Computed values

PET-OMat-S (machine-learned potential) predicts that RhLiAg₂H₆ in P3̄m1 has a unit cell volume of 122.0 Å³, a number of formula units Z of 1 and a volume per atom of 12.20 Å³.
DFT-r2SCAN gives Mg4N2S in P2/m a volume of the conventional unit cell of 107.7 Å³, a number of formula units Z of 1 and a volume per atom of 15.38 Å³.
DFT-r2SCAN gives InNb₂N in P6₃/mmc a unit cell volume (8 atoms) of 124.5 Å³.
DFT-r2SCAN gives PbPt₃Sb₂ in Cmcm a volume of the unit cell (24 atoms) of 512.6 Å³ and a volume per atom of 21.36 Å³.
AM05 gives VTi₃C₃N in Amm2 a conventional cell volume of 150.9 Å³ and a number of atoms in the cell of 16.
PET-OMAD-S (machine-learned potential) gives ordered In₀.₅Ga₀.₅As₀.₅Sb₀.₅ in Pmm2 a cell volume (4 atoms) of 113.5 Å³.
DFT-PBEsol predicts that CrMo₄Ta₃ in P4/mmm has a cell volume (8 atoms) of 125.0 Å³ and a volume per atom of 15.62 Å³.
bond-order (force field) predicts that Cd5Se4Te in I-4 has a cell volume of 574.4 Å³, a number of formula units Z of 2 and a volume per atom of 28.72 Å³.
PET-OMAD-S (machine-learned potential) predicts that YRbS₂ in R3̄m has a unit cell volume (hexagonal axes) of 316.6 Å³, a number of formula units Z of 3 and a volume per atom of 26.38 Å³.
DFT-PBEsol gives ordered K₀.₇₅Na₀.₂₅Br in Pm3̄m a conventional cell volume of 266.1 Å³ and a number of atoms in the cell of 8.
PET-OMat-S (machine-learned potential) predicts that Ga₃Rh₃Fe₃Ti₂Hf in Imm2 has a unit-cell volume of 330.6 Å³, a number of atoms in the cell of 24 and a volume per atom of 13.77 Å³.
MS0 predicts that SnMgLi₂ in F4̄3m has a cell volume (16 atoms) of 305.6 Å³.
r²SCAN+U+rVV10 predicts that TiLiK₂Br₆ in P2₁/c has a unit cell volume (20 atoms) of 561.0 Å³.
PET-OMat-S (machine-learned potential) predicts that AuO in I4₁/a has a cell volume V (32 atoms) of 472.2 Å³.
HSE12s gives MoGaO3 in P21/m (remark: not the ground state) a volume of the unit cell of 125.8 Å³ and a number of atoms in the cell of 10.
GFN1-xTB (tight binding) gives ordered PbS₀.₂₅Se₀.₅Te₀.₂₅ in F222 a unit cell volume of 848.4 Å³ and a number of atoms in the cell of 32.
DFT-PBEsol gives B2 ScCu in Pm3̄m a cell volume V (2 atoms) of 33.07 Å³.
DFT-HSE06 gives TiGeO₄ in I4₁/a a volume of the unit cell of 225.0 Å³ and a number of atoms in the cell of 24.
r²SCAN+rVV10 predicts that CuI in C2/m has a conventional cell volume (16 atoms) of 440.3 Å³.
DFT-r2SCAN predicts that HoCu2In in Fm-3m has a unit cell volume of 281.1 Å³ and a number of formula units Z of 4.
DFT-r2SCAN predicts that PtRuLa₄ in C2/c has a cell volume V (24 atoms) of 769.9 Å³ and a volume per atom of 32.08 Å³.
HSEsol predicts that Zn₂AgMgTe₄ in Ama2 has a cell volume V of 949.2 Å³ and a number of formula units Z of 4.
PBE+U gives K2GdIn7 in Cmcm a unit cell volume of 1199 Å³ and a number of atoms in the cell of 40.
DFT-PBE predicts that Al₄PtRhLi in P4/mmm has a volume of the conventional unit cell (Z = 1) of 107.7 Å³ and a volume per atom of 15.38 Å³.